Simulation summary

## InCuGa2O4 [P-6m2]
DFT (PBEsol) results
unit-cell volume: 94.60 Å³
number of formula units Z: 1
volume per atom: 11.82 Å³

## RuCuAl$_{4}$ [I422]
DFT (PBEsol) results
unit-cell volume: 181.3 Å³
number of formula units Z: 2

## PbSi$_{5}$C$_{6}$ [P31m]
SevenNet-l3i5+D3(BJ) (machine-learned potential) results
unit-cell volume (Z = 1): 134.1 Å³

## B$_{2}$NP [P3m1]
DFT (PBE) results
unit-cell volume (4 atoms): 35.41 Å³

## MgMnW₃N₅ [R3m]
r2SCAN meta-GGA results
unit-cell volume (hexagonal axes): 299.4 Å³
number of atoms in the cell: 30

## Ba$_{3}$Ca$_{2}$Au$_{4}$Zn$_{2}$ [P$\bar{3}$m1]
r2SCAN meta-GGA results
unit-cell volume: 333.5 Å³
number of formula units Z: 1
volume per atom: 30.32 Å³

## Gd$_{4}$S$_{3}$Br$_{6}$ [C2/c]
PBE+U results
unit-cell volume: 1420 Å³
number of atoms in the cell: 52
volume per atom: 27.30 Å³

## WPd$_{2}$Au [P4/mmm]
r2SCAN meta-GGA results
unit-cell volume: 62.52 Å³
number of atoms in the cell: 4
volume per atom: 15.63 Å³